Simulation summary

Compound, Space group, expt., Functional, Electron phonon coupling lambda, Three lowest branches share of lambda [%], Superconducting temperature [K], Superconducting temperature anisotropic [K], Sommerfeld coefficient with phonon enhancement [mJ/(K² mol of formula units)], States of both spins at Fermi level [per eV per atom]
trigonal YAl₂Si₂, P3̄m1, "Sommerfeld coefficient = 5.9 mJ/(mol K²) (CaAl2Si2 type, polycrystal, sample contains up to 5% Al impurity, relaxation calorimetry)", r2SCAN, 0.28, 36, 0.00, 0.00, 4.6, 0.31